Computed values

GGA-PBEsol gives CuYOS (space group #166) a hole mass (harmonic mean over directions) of 0.740 m_e, a shear modulus (Hill average) of 56.31 GPa, a Young's modulus (Hill average) of 146.9 GPa, an elastic constant C11 of 205.8 GPa and an elastic constant C12 of 99.07 GPa.
GGA-PBEsol predicts that BaSbH (space group #1) (+3% biaxial strain in (010), no Poisson relaxation) (remark: doubtful) has a hole mass (harmonic mean over directions) of 0.579 m_e and an energy relative to the unstrained cell of 8.548 meV/atom.
optB86b-vdW predicts that Zn2Mg2SeTe3 (space group R3m) has a hole mass (harmonic mean over directions) of 0.267 m_e.
r²SCAN gives FeTlB₂O₆ (space group #148) (remark: not the ground state) a hole mass (harmonic mean over directions) of 1.624 m_e and a largest spin moment on one atom of 4.117 μB.
GGA-PBEsol predicts that Ag₂CuRbSe₂ (space group #12) has a hole mass (harmonic mean over directions) of 0.521 m_e, a shear modulus (Hill average) of 9.07 GPa, a Young's modulus (Hill average) of 22.67 GPa, a Poisson's ratio (Hill average) of 0.249 and a longitudinal speed of sound in a polycrystal of 2.321 km/s.
r²SCAN gives AuLaO₂ (space group #58) ((010) biaxial strain, ε = +1.5%) (remark: doubtful) a hole mass (harmonic mean over directions) of 1.064 m_e.
r²SCAN+rVV10 gives K3RbAg2Bi2 (space group Pm) a hole mass (harmonic mean over directions) of 1.513 m_e.
LDA gives YGaCO (space group R-3m) a hole mass (harmonic mean over directions) of 0.295 m_e.
GGA-PBEsol predicts that CsAsS₂ (space group #8) (remark: doubtful) has a hole mass (harmonic mean over directions) of 1.272 m_e.
BLYP predicts that Al₄Ga₄P₅As₃ (space group #25) has a hole mass (harmonic mean over directions) of 0.253 m_e.
r²SCAN gives Sn₃Ge₂Si₇ (space group #156) a hole mass (harmonic mean over directions) of 0.133 m_e.
HSE gives Cu2TlAlS4 (space group I-4) a hole mass (harmonic mean over directions) of 0.421 m_e.
GGA-PBEsol gives strontium monoaluminate (space group #182) (remark: doubtful) a hole mass (harmonic mean over directions) of 2.009 m_e.
r²SCAN gives Sr₄S₃Se (space group #221) a hole mass (harmonic mean over directions) of 0.531 m_e.
GGA-PBEsol gives C2A (space group #46) (at 4 GPa) (remark: doubtful) a hole mass (harmonic mean over directions) of 1.278 m_e.
WC predicts that NaFeAlH6 (space group P312) (-0.75% biaxial strain in the (0001) plane) (remark: doubtful) has a hole mass (harmonic mean over directions) of 6.038 m_e.
r²SCAN predicts that KH₂NiPO₅ (space group #31) has a hole mass (harmonic mean over directions) of 2.170 m_e and a largest spin moment on one atom of 1.707 μB.
GGA-PBEsol gives scheelite-type potassium tetraoxotechnetate(VII) (space group #88) (remark: doubtful) a hole mass (harmonic mean over directions) of 4.939 m_e.
HSE06+D3(BJ) gives N2IBrCl2 (space group P-1) (remark: doubtful) a hole mass (harmonic mean over directions) of 1.374 m_e.
r²SCAN predicts that Ga₂MgS₂Te₂ (space group #1) has a hole mass (harmonic mean over directions) of 0.949 m_e, a shear modulus (Hill average) of 19.30 GPa, a Young's modulus (Hill average) of 49.15 GPa, a Poisson's ratio (Hill average) of 0.273, a longitudinal speed of sound in a polycrystal of 3.842 km/s and a transverse speed of sound in a polycrystal of 2.146 km/s.
AK13 predicts that CuBiSrS₂Se (space group #63) (remark: doubtful) has a hole mass (harmonic mean over directions) of 2.899 m_e.
r²SCAN+D3(BJ) predicts that C4H5NO4S (space group P-1) (+2% biaxial strain in the (100) plane) (remark: doubtful) has a hole mass (harmonic mean over directions) of 7.172 m_e.
r²SCAN predicts that SnMg₆O₈ (space group #225) ((001) biaxial strain, ε = -0.75%) (remark: doubtful) has a hole mass (harmonic mean over directions) of 1.540 m_e.
optB88-vdW gives W2MoSe6 (space group P-6m2) (at 1 GPa) a hole mass (harmonic mean over directions) of 0.908 m_e.